{"compound": "In4AlGaAs2Sb4", "space_group": "Cm, No. 8", "method": "PBE+D3(BJ)", "remark": "doubtful: it includes the strain energy of another functional's geometry", "energy of mixing from In2AlAsSb2 and In2GaAsSb2 in the Imm2 structure [meV/atom]": 0.350}